First-principles data

Within r²SCAN with HSE06 band edges, Zr₃Ir on top of Si(001) (remark: this method failed its lab check) is found to have a barrier height ΦBn of 0.30 eV and a barrier height ΦBp of 0.82 eV.

Within PBEsol, TiPd (P4/nmm) is found to have a wavenumber of the lowest-lying optical phonon at the Brillouin zone centre (negative if imaginary) of 127.2 cm-1.

Within HSE06, ZrAuGa (P63mc) (remark: doubtful: it includes the strain energy of another functional's geometry) is found to have an enthalpy of formation of -0.7 eV atom⁻¹.

Ta₂Rh₃Pd₃ (Pmmm) was studied in r²SCAN, where its EFG Vzz (Ta) equals 1.34 ×10²¹ V/m², its Ta-site field-gradient asymmetry parameter equals 0.69, its size of the Ta NMR quadrupolar coupling CQ equals 103 MHz and its highest-frequency Ta NQR line equals 20.9 MHz.